Computed values

formula & space group & theory & result \\
\hline
Ga$_2$NP & P3m1, no. 156 & RPBE & unit-cell volume 67.46 Å³; number of formula units Z 1; volume per atom 16.86 Å³ \\
CaLaCoNbO$_6$ & Pc, no. 7 & DFT-HSE06 & unit-cell volume (Z = 2) 246.8 Å³ \\
TeO3 & C2/m & PET-OMAD-S+D3(BJ) (machine-learned potential) & unit-cell volume 227.0 Å³; number of formula units Z 4 \\
Ba$_2$FePbC$_6$ & P4/mmm, no. 123 & DFT-PBEsol & unit-cell volume 158.0 Å³; number of atoms in the cell 10; volume per atom 15.80 Å³ \\
MgSiP$_2$ & Cm, no. 8 & BEEF-vdW & unit-cell volume (16 atoms) 339.8 Å³ \\
InGa$_3$Al$_4$N$_2$P$_6$ & Cm, no. 8 & DFT-r2SCAN & unit-cell volume 600.2 Å³; number of atoms in the cell 32 \\
ordered In$_{0.75}$Ga$_{0.25}$N & R$\bar{3}$m, no. 166 & DFT-PBEsol & unit-cell volume (hexagonal axes) 282.7 Å³; number of atoms in the cell 24; volume per atom 11.78 Å³ \\
MgNi$_4$Ga$_3$ & R$\bar{3}$m, no. 166 & r2SCAN+rVV10 & unit-cell volume (hexagonal axes) 291.2 Å³; number of formula units Z 3 \\
Au8In2Sb & C2/m & DFT-r2SCAN & unit-cell volume (Z = 2) 441.1 Å³; volume per atom 20.05 Å³ \\
Se & Pm$\bar{3}$m, no. 221 & PET-OMat-S (machine-learned potential) & unit-cell volume (1 atom) 22.80 Å³ \\
beta-tin Si & - & DFT-PBE & unit-cell volume 61.40 Å³; number of atoms in the cell 4 \\
Mn5Si3-type Ti$_5$Si$_3$ & - & r2SCAN0 & unit-cell volume 241.6 Å³; number of atoms in the cell 16; volume per atom 15.10 Å³ \\
TiWN$_2$ & P$\bar{6}$m2, no. 187 & PET-OMAD-S (machine-learned potential) & unit-cell volume (Z = 1) 39.00 Å³ \\
In$_2$VBr$_4$ & Pbam, no. 55 & r2SCAN+U+rVV10 & unit-cell volume (Z = 2) 416.4 Å³; volume per atom 29.74 Å³ \\
Rb$_2$WO$_4$ & C2/m, no. 12 & DFT-r2SCAN & unit-cell volume 572.0 Å³; number of formula units Z 4; volume per atom 20.43 Å³ \\
ZrPtSi & P4$_2$/mmc, no. 131 & SevenNet-0 (machine-learned potential) & unit-cell volume (6 atoms) 117.3 Å³ \\
anticotunnite Li$_2$O & - & DFT-HSE06 & unit-cell volume 90.46 Å³; number of atoms in the cell 12 \\
KTl$_2$AgH$_4$ & Imm2, no. 44 & DFT-PBEsol & unit-cell volume (Z = 2) 288.8 Å³ \\
stannite Cu2CdSnSe4 & I-42m & DFT-HSE06 & unit-cell volume 397.2 Å³; number of formula units Z 2 \\
Ni$_2$RhTe$_2$ & P2$_1$/m, no. 11 & DFT-PBE & unit-cell volume (Z = 2) 185.0 Å³; volume per atom 18.50 Å³ \\
TaNbSn & I4/mmm & DFT-r2SCAN & unit-cell volume (Z = 4) 238.8 Å³ \\
LiB$_2$C$_5$N & Imm2, no. 44 & DFT-r2SCAN & unit-cell volume 339.8 Å³; number of formula units Z 4 \\
Fe$_2$GaVO$_6$ & Pna2$_1$, no. 33 & r2SCAN+U & unit-cell volume 423.2 Å³; number of formula units Z 4 \\
CaAuBi & F-43m & r2SCAN+rVV10 & unit-cell volume (Z = 4) 323.8 Å³ \\